Within r2SCAN+rVV10, the lead yttrium bismuth selenide Pb3YBiSe3 [Pm-3m, cubic] is found to have a density of 8.12 g/cm³, an energy above competing phases of 182 meV/atom, a cohesive energy of 3.79 eV/atom and a states at Fermi level of 0.25 per eV per atom.
Within DFT-r2SCAN, the yttrium zirconium iridium oxide YZrIrO6 [Pbca, orthorhombic] is found to have a density of 7.25 g/cm³, an energy above competing phases of 51 meV/atom and a cohesive energy of 6.39 eV/atom.
Sc6BiSb2S3 [C2/m, monoclinic] was studied in DFT-r2SCAN, where its density equals 5.267 g/cm³, its mean distance to the nearest neighbour equals 2.707 Å, its lattice constant a equals 6.736 Å, its lattice constant b equals 11.67 Å, its lattice constant c equals 6.941 Å and its β of the conventional cell equals 108.9 °.
Within DFT-r2SCAN, the W-Co-Ru compound W2Co3Ru3 [Pm, monoclinic] is found to have a density of 13.66 g/cm³, a cohesive energy of 6.10 eV/atom and a states at Fermi level of 0.486 per eV per atom.
Pd3TiTeSe7 [Cm, monoclinic] was studied in r2SCAN+D3(BJ), where its density equals 6.719 g/cm³, its mean distance to the nearest neighbour equals 2.497 Å, its lattice constant a equals 11.03 Å, its lattice constant b equals 7.389 Å, its lattice constant c equals 8.322 Å and its β of the conventional cell equals 130.2 °.
Within DFT-r2SCAN, Ca2NiSi [Amm2] is found to have a density of 2.95 g/cm³, an energy above competing phases of 73 meV/atom, a cohesive energy of 3.78 eV/atom and a states at Fermi level of 0.36 per eV per atom.
the lutetium molybdenum oxide Lu2MoO6 [P321, trigonal] was studied in DFT-r2SCAN, where its density equals 7.84 g/cm³, its energy above competing phases equals 41 meV/atom and its cohesive energy equals 6.60 eV/atom.
Within r2SCAN+rVV10, melt-quenched amorphous Si–Al–O (18.8 at.% Si, 17.4 at.% Al and 63.8 at.% O) (remark: a learned potential made the glass) is found to have a density of 2.58 g/cm³.
Within r2SCAN+rVV10, melt-quenched amorphous SbTeSe (atomic ratio Sb:Te:Se = 27:35:38) is found to have a density of 5.457 g/cm³, a mean bond length of 2.732 Å and a formation energy of -0.060 eV/atom.
Within DFT-r2SCAN, CuBeSi3As5 [P1, triclinic] is found to have a density of 4.44 g/cm³, an energy above competing phases of 10 meV/atom and a cohesive energy of 3.78 eV/atom.
the gold indium iodide AuInI4 [I-4, tetragonal] was studied in r2SCAN+rVV10, where its density equals 5.83 g/cm³, its energy above competing phases equals 55 meV/atom and its cohesive energy equals 2.41 eV/atom.
Measurements on AgF (Fm-3m) find a density of 7.076 g/cm³ (293 K). silver fluoride [Pm-3m, cubic] was studied in DFT-r2SCAN (remark: elastically unstable), where its density equals 7.99 g/cm³.
Within DFT-PBEsol, BaAgO2 [P4/mmm] is found to have a density of 7.072 g/cm³, a mean distance to the nearest neighbour of 2.285 Å, a lattice constant a of 4.233 Å, a lattice constant c of 3.632 Å and a mean distance from the Ba site to its 8 nearest neighbours of 2.789 Å.
Within r2SCAN+rVV10, amorphous Ta89Al11 oxide (remark: a learned potential made the glass) is found to have a density of 7.103 g/cm³, a Young's modulus of 95.475 GPa, a mean coordination of the cations of 5.483, a mean bond length of 1.943 Å and a formation energy of -3.035 eV/atom.
Within DFT-r2SCAN, the gallium telluride Ga3Te4 [C2/m, monoclinic] is found to have a density of 5.778 g/cm³, a mean distance to the nearest neighbour of 2.668 Å, a lattice constant a of 13.82 Å, a lattice constant b of 4.244 Å, a lattice constant c of 7.257 Å and a β of the conventional cell of 103.6 °.
Sb8Te [P-3m1, trigonal] was studied in r2SCAN+D4, where its density equals 6.88 g/cm³, its energy above competing phases equals 58 meV/atom and its states at Fermi level equals 0.60 per eV per atom.
When CaAl2O4 (P21/c) is measured, the density is 2.945 g/cm³ (X-ray). CaAl2O4 [P21/c] was studied in DFT-r2SCAN, where its density equals 3.00 g/cm³, its energy above competing phases equals 10 meV/atom and its cohesive energy equals 6.26 eV/atom.
Within r2SCAN+D3(BJ), ordered PdSe1.75S0.25 [P3m1, trigonal] is found to have a density of 7.189 g/cm³, a mean distance to the nearest neighbour of 2.477 Å, a lattice constant a of 7.448 Å, a lattice constant c of 4.858 Å, a mean distance from Se to its 3 nearest neighbours of 2.519 Å and a mean distance from S to its 3 nearest neighbours of 2.412 Å.
Within DFT-r2SCAN, Rb6Ti7Te14 [R-3] is found to have a density of 5.00 g/cm³, an energy above competing phases of 40 meV/atom, a cohesive energy of 3.56 eV/atom and a states at Fermi level of 0.28 per eV per atom.
amorphous Zr65Ga24Ti11 oxide was studied in r2SCAN+rVV10 (remark: a learned potential made the glass), where its density equals 5.261 g/cm³, its Young's modulus equals 130.483 GPa, its mean coordination of the cations equals 5.995, its mean bond length equals 2.070 Å and its formation energy equals -3.261 eV/atom.
Within DFT-r2SCAN, the indium thallium aluminum antimonide In3TlAl2Sb6 [Pmm2, orthorhombic] is found to have a density of 5.509 g/cm³, a mean distance to the nearest neighbour of 2.750 Å, a lattice constant a of 4.557 Å, a lattice constant b of 13.70 Å, a lattice constant c of 6.440 Å and a mean distance from the Tl site to its 4 nearest neighbours of 2.875 Å.
the Y-Zr-Pd compound Y3ZrPd12 [P4/mmm, tetragonal] was studied in DFT-r2SCAN, where its density equals 10.05 g/cm³, its energy above competing phases equals 1 meV/atom, its cohesive energy equals 5.08 eV/atom and its states at Fermi level equals 0.25 per eV per atom.
Within DFT-r2SCAN, the zinc scandium selenide ZnScSe [P4/nmm, tetragonal] is found to have a density of 5.39 g/cm³, an energy above competing phases of 240 meV/atom, a cohesive energy of 3.72 eV/atom and a states at Fermi level of 0.53 per eV per atom.
Within DFT-r2SCAN, the Nb-Mo-Pt-Ir compound NbMo5PtIr [Pmm2, orthorhombic] is found to have a density of 12.69 g/cm³, a mean distance to the nearest neighbour of 2.549 Å, a lattice constant a of 4.998 Å, a lattice constant b of 5.007 Å, a lattice constant c of 5.018 Å and a mean distance from the Ir site to its 12 nearest neighbours of 2.794 Å.
Experimentally, ZnTe (F-43m) has a density of 5.6 g/cm³. Within DFT-PBEsol, zinc telluride [P6_3/mmc, hexagonal] (started as NiAs type) is found to have a density of 7.065 g/cm³, a mean distance to the nearest neighbour of 2.831 Å, a lattice constant a of 3.987 Å, a lattice constant c of 6.590 Å and a shortest distance from Zn to another atom of 2.831 Å.
melt-quenched amorphous GeAsSe (atomic ratio Ge:As:Se = 22:42:36) was studied in r2SCAN+rVV10 (remark: a learned potential made the glass), where its density equals 4.621 g/cm³, its Young's modulus equals 25.671 GPa, its mean coordination equals 2.863, its mean bond length equals 2.445 Å and its formation energy equals -0.041 eV/atom.
a-FeWB (atomic ratio Fe:W:B = 71:10:19) was studied in DFT-r2SCAN (remark: a learned potential made the glass), where its density equals 9.035 g/cm³, its mean coordination equals 12.31, its mean bond length equals 2.503 Å and its formation energy equals 0.102 eV/atom.
filled skutterudite UPt4Ge12 was studied in DFT-r2SCAN, where its density equals 9.78 g/cm³.
Within r2SCAN+rVV10, melt-quenched amorphous Zr–Hf–Ge–O (13.7 at.% Zr, 12.3 at.% Hf, 7.3 at.% Ge and 66.7 at.% O) (remark: a learned potential made the glass) is found to have a density of 6.68 g/cm³.
Within DFT-r2SCAN, gamma-ZrH [P42/mmc] is found to have a density of 5.84 g/cm³, an energy above competing phases of -11 meV/atom, a cohesive energy of 4.49 eV/atom and a states at Fermi level of 0.43 per eV per atom.
Ba3Lu4O9 [R3] was studied in DFT-r2SCAN, where its density equals 8.07 g/cm³, its energy above competing phases equals -12 meV/atom and its cohesive energy equals 6.55 eV/atom.
Within DFT-r2SCAN, the Ag-Pd compound Ag7Pd2 [I4/mmm, tetragonal] is found to have a density of 10.67 g/cm³, a mean distance to the nearest neighbour of 2.841 Å, a lattice constant a of 2.893 Å, a lattice constant c of 35.97 Å and a mean distance from the Pd site to its 12 nearest neighbours of 2.841 Å.